Simulation summary

[r2SCAN meta-GGA] Pb2Hg2S3Te (space group R3m): cell parameter a = 4.265 Å, c-axis lattice parameter = 49.55 Å, ρ_calc = 6.633 g/cm^3, nearest-neighbor distance averaged over all atoms = 2.718 Å
[HSE06 hybrid DFT] AgAlSe2O8 (space group C2/m), at p = 4 GPa: cell parameter a = 7.949 Å, cell parameter along the b axis = 5.288 Å, c-axis lattice parameter = 7.059 Å, ρ_calc = 4.723 g/cm^3, nearest-neighbor distance averaged over all atoms = 1.718 Å, d_min(Ag–first shell) = 2.493 Å